DFT results

RPBE predicts that Ge3As4 (space group P-43m) has a unit cell volume of 174.2 Å³ and a number of formula units Z of 1.
r2SCAN meta-GGA predicts that Al2NNb3 (space group P4132) has a unit cell volume of 348.2 Å³ and a number of formula units Z of 4.
r2SCAN meta-GGA predicts that Cu2O2S2Sr2Zn (space group I4/mmm) has a unit cell volume of 284.2 Å³, a number of formula units Z of 2 and a volume per atom of 15.79 Å³.
DFT (PBE) gives CdHg2S3 (space group P3m1) a unit cell volume of 160.3 Å³ and a number of atoms in the cell of 6.
HSE06 hybrid DFT gives GeO5SrTi (space group P21/c) a unit cell volume (32 atoms) of 410.2 Å³.
DFT-LDA gives YZr3Al8 (space group R3m) a unit cell volume (hexagonal axes, 36 atoms) of 632.0 Å³.
rVV10 gives P2O3 (space group R3m) a unit cell volume (hexagonal axes) of 253.6 Å³ and a number of atoms in the cell of 15.
r²SCAN+rVV10 predicts that F11Na2Sb3 (space group C2/m) has a unit cell volume of 530.6 Å³, a number of atoms in the cell of 32 and a volume per atom of 16.58 Å³.
PET-OMAD-S (machine-learned potential) predicts that PbSSeZn (space group R3m) has a unit cell volume (hexagonal axes, 12 atoms) of 258.7 Å³.
MACE-MPA-0 (machine-learned potential) predicts that Al2NiSr (space group Cmcm) has a unit cell volume (16 atoms) of 334.0 Å³.
DFT (PBEsol) gives GeSb2SeTe3 (space group Imm2) a unit cell volume of 420.4 Å³, a number of formula units Z of 2 and a volume per atom of 30.03 Å³.
r2SCAN meta-GGA gives IrNb2O8Ru (space group Imm2) a unit cell volume (24 atoms) of 271.4 Å³.